With DFT-r2SCAN, we obtain for ThOTe (P4/nmm) a shear modulus of 29 GPa and a Young's modulus of 68 GPa. With DFT (LDA), we obtain for CoNi5 (P-62m) (on the lattice of CoPd5) a density of states within about 0.2 eV of the Fermi level of 2.163 states/eV per atom, a spin polarisation near the Fermi level of -81.97 % and a largest spin moment on one atom of 1.951 μB. Calculations on hexagonal Sc$_{3}$RuGa$_{3}$Sn$_{2}$ (No. 189) with DFT-r2SCAN yield an interband ε2 (0.5 eV) of 25, an interband ε2 (0.75 eV) of 24, an interband ε2 (1 eV) of 25, an interband ε2 (1.25 eV) of 22, an interband ε2 (1.5 eV) of 23 and an interband ε2 (2 eV) of 18. Calculations on tetragonal (NH$_{4}$)$_{2}$VO(P$_{2}$O$_{7}$) (No. 100) with r²SCAN+U+rVV10 yield an electrons per atom (filled shells, P 3p) of 1.1, a band centre from the valence band top (filled shells, P 3p) of -6.71 eV, an electrons per atom (filled shells, O 2p) of 5.0 and a band centre from the valence band top (filled shells, O 2p) of -4.24 eV.